DFT results

At the r2SCAN+D3 level, melt-quenched amorphous Sb$_{25}$Te$_{66}$Se$_{9}$ (remark: a learned potential made the glass) shows a formation energy of 0.007 eV/atom. At the r2SCAN+D3 level, amorphous Ga8Sb7Se72.2S12.8 (remark: a learned potential made the glass) shows a formation energy of -0.073 eV/atom. According to r2SCAN, melt-quenched amorphous Si$_{0.69}$Y$_{0.31}$O$_{1.123}$N$_{0.481}$ (remark: a learned potential made the glass) has a formation energy of -2.566 eV/atom. At the r2SCAN level, melt-quenched amorphous 57.4Al$_{2}$O$_{3}$·36.1SiO$_{2}$·6.6Y$_{2}$O$_{3}$ (remark: a learned potential made the glass) shows a formation energy of -3.128 eV/atom. At the r2SCAN+D3 level, melt-quenched amorphous Ga$_{12}$Si$_{16}$As$_{25}$Te$_{33.8}$Se$_{13.2}$ (remark: a learned potential made the glass) shows a formation energy of -0.097 eV/atom. At the r2SCAN level, melt-quenched amorphous 33.1Al$_{2}$O$_{3}$·62.1SiO$_{2}$·4.8Y$_{2}$O$_{3}$ (remark: a learned potential made the glass) shows a formation energy of -3.054 eV/atom. At the r2SCAN level, amorphous Al53Si31La16 oxide (remark: a learned potential made the glass) shows a formation energy of -3.182 eV/atom.